Simulation summary

| Compound | Symmetry | Method | Remark | Result |
|---|---|---|---|---|
| dhcp iron | P63/mmc, no. 194 | r2SCAN+rVV10 | doubtful | volume of the unit cell 39.43 Å³; number of atoms in the cell 4 |
| CdZnBe2Se4 | Pm, no. 6 | optPBE-vdW | - | volume of the unit cell 174.3 Å³; number of formula units Z 1 |
| magnesium orthotitanate | Imma, no. 74 | rigid-ion Morse (force field) | - | volume of the unit cell 614.1 Å³; number of atoms in the cell 56 |
| orthorhombic LaFeO3 | Pnma | r2SCAN+D3 | - | volume of the unit cell 240.8 Å³; number of formula units Z 4 |
| CdSrSe2 | R-3m, no. 166 | r2SCANh | - | volume of the unit cell (hexagonal axes, 12 atoms) 318.7 Å³; volume per atom 26.56 Å³ |
| Mo2Ca3O7 | Cc, no. 9 | r2SCAN+U+rVV10 | - | volume of the unit cell (48 atoms) 604.8 Å³; volume per atom 12.60 Å³ |
| Ag2PdY3 | P-3m1, no. 164 | MACE-MPA-0 (machine-learned potential) | - | volume of the unit cell 141.1 Å³; number of formula units Z 1 |
| Al2InP3 | Cc, no. 9 | HSE06 hybrid DFT | - | volume of the unit cell (24 atoms) 529.2 Å³ |
| demicheleite-(Br) (bismuth sulfide bromide) | Pnma, no. 62 | HSE06 hybrid DFT | - | volume of the unit cell (Z = 4) 366.7 Å³ |
| Pt3Pd3Si2Ge | Pm, no. 6 | PET-OMat-S (machine-learned potential) | - | volume of the unit cell (9 atoms) 135.0 Å³ |
| In3Cu3SiSe8 | P-4, no. 81 | PET-OMAD-S (machine-learned potential) | - | volume of the unit cell 361.8 Å³; number of atoms in the cell 15 |
| V3Mo2Pd | P4/mmm | DFT (PBEsol) | - | volume of the unit cell (6 atoms) 84.33 Å³ |
| TlLa3 | Pm-3m, no. 221 | r2SCAN meta-GGA | - | volume of the unit cell (4 atoms) 130.9 Å³ |
| MoNb3Hf2N6 | Amm2, no. 38 | PET-OMAD-S (machine-learned potential) | - | volume of the unit cell (24 atoms) 255.1 Å³; volume per atom 10.63 Å³ |
| PdK2F5 | P4/mmm, no. 123 | r2SCAN meta-GGA | - | volume of the unit cell 141.3 Å³; number of atoms in the cell 8 |
| TiZr2HfN4 | P-6m2, no. 187 | HSEsol | - | volume of the unit cell 87.78 Å³; number of formula units Z 1 |